First-principles data

Ra2Cu2CmNbO8 (P4/mmm)
functional: r2SCAN shifted to the HSE06 gap
calculated absorption edge offset above Eg: 0.02 eV
energy at which direct absorption first reaches 10 per micrometre: 2.68 eV
α at 589 nm (direct transitions only): 0.00 per μm
photovoltaic efficiency limit of a 0.5 μm film from direct optical transitions: 17.7 %

MnC6N2H4Br2 (No. 4)
functional: r2SCAN+rVV10 shifted to the HSE06 gap
calculated absorption edge offset above Eg: 0.04 eV
energy at which direct absorption first reaches 10 per micrometre: 4.48 eV
α at 589 nm (direct transitions only): 0.00 per μm
photovoltaic efficiency limit of a 0.5 μm film from direct optical transitions: 6.9 %

IrNiCa2O6 (No. 14)
functional: r2SCAN+U shifted to the HSE06 gap
calculated absorption edge offset above Eg: 0.07 eV
energy at which direct absorption first reaches 10 per micrometre: 2.14 eV
α at 589 nm (direct transitions only): 7.0 per μm
photovoltaic efficiency limit of a 0.5 μm film from direct optical transitions: 23.8 %

WLiO3 (No. 12)
functional: r2SCAN+U shifted to the HSE06 gap
calculated absorption edge offset above Eg: 0.10 eV
energy at which direct absorption first reaches 10 per micrometre: 2.62 eV
α at 589 nm (direct transitions only): 0.00 per μm
photovoltaic efficiency limit of a 0.5 μm film from direct optical transitions: 15.0 %

BiCa2K2Sb (No. 99)
functional: r2SCAN shifted to the HSE06 gap+SOC
calculated absorption edge offset above Eg: 0.17 eV
energy at which direct absorption first reaches 10 per micrometre: 2.25 eV
α at 589 nm (direct transitions only): 6.6 per μm
photovoltaic efficiency limit of a 0.5 μm film from direct optical transitions: 26.6 %

HfPm2Rb2Se6 (No. 12)
functional: r2SCAN+rVV10 shifted to the HSE06 gap
remark: 4f levels left out
calculated absorption edge offset above Eg: 0.69 eV
energy at which direct absorption first reaches 10 per micrometre: 3.20 eV
α at 589 nm (direct transitions only): 0.00 per μm
photovoltaic efficiency limit of a 0.5 μm film from direct optical transitions: 3.2 %

K3LaU2Se6 (C2/m)
functional: r2SCAN+rVV10 shifted to the HSE06 gap
calculated absorption edge offset above Eg: 0.00 eV
energy at which direct absorption first reaches 10 per micrometre: 1.45 eV
α at 589 nm (direct transitions only): 17 per μm
photovoltaic efficiency limit of a 0.5 μm film from direct optical transitions: 32.5 %

I2AsF6 (No. 12)
functional: r2SCAN+rVV10 shifted to the HSE06 gap
calculated absorption edge offset above Eg: 0.43 eV
energy at which direct absorption first reaches 10 per micrometre: 2.40 eV
α at 589 nm (direct transitions only): 0.29 per μm
photovoltaic efficiency limit of a 0.5 μm film from direct optical transitions: 14.8 %